ZrS2 (space group P63mc), (0001) biaxial strain, ε = -0.5% by SCAN+rVV10 → volume 23 Å³ per atom
non-crystalline AlHfO (atomic ratio Al:Hf:O = 25:12.5:62.5), Se_O defect, mean of the individual site values by hybrid DFT (HSE06) (remark: this method missed its lab check; a learned potential made the glass) → vertical level above valence band (charge 0 to +1) 0.72 eV, vertical level below conduction band (charge 0 to +1) 5.01 eV
TlSe-type KInS2 (space group I4/mcm) by r2SCAN shifted to the HSE06 gap → refractive index at 589 nm (across c) 2.20, refractive index at 589 nm (along c) 2.40
Li4RhAgSn2 (space group P-4m2) by DFT (r2SCAN) → nearest neighbours (Li–Sn) 2.69 Å, nearest neighbours (Rh–Sn) 2.69 Å, nearest neighbours (Li–Li) 2.74 Å, nearest neighbours (Li–Ag) 2.80 Å
Y10PtAl3 (space group P63/mmc) by DFT (r2SCAN) → mean Bader charge (Y) 1.03 e, mean Bader charge (Pt) -3.15 e, mean Bader charge (Al) -2.11 e
Sr2BeSb2 (space group P42/mcm) by r2SCAN+rVV10 → net magnetic moment 0.0 μB per atom
Fm-3m Al(111) contact to Fd-3m Gd2Sn2O7(110) by r2SCAN+rVV10 with HSE06 band edges (remark: this method failed a lab check: a barrier's change between two metals on one substrate; 4f levels left out) → electron barrier 2.15 eV, hole barrier 2.40 eV
Co3RhFe2Ga2 (space group Fmmm) by MACE-MPA-0 (machine-learned potential) → shear modulus (Hill average) 81.02 GPa, Young's modulus (Hill average) 213.7 GPa, highest zone-centre vibration of the computed cell 288.1 cm⁻¹, energy of mixing from Co2FeGa and Rh2FeGa in the P4/mmm structure 29.36 meV/atom, Poisson's ratio (Hill average) 0.319, longitudinal speed of sound in a polycrystal 5.875 km/s